crystal, symmetry, functional, remark, "energy of mixing ΔE_mix (reference states: Li2MgCl4 and Na2MgCl4, both in space group Cmmm) [meV/atom]"
NaLiMgCl4, No. 10, HSE06, doubtful: it includes the strain energy of another functional's geometry, -1.116